First-principles data

At the r2SCAN level, HgZnSn$_{2}$P$_{4}$ in I$\bar{4}$, tetragonal shows a CBM effective mass of 0.05 m_e.
At the r2SCAN level, CuInZrSeS$_{2}$ in Cmcm, orthorhombic shows a CBM effective mass of 0.83 m_e.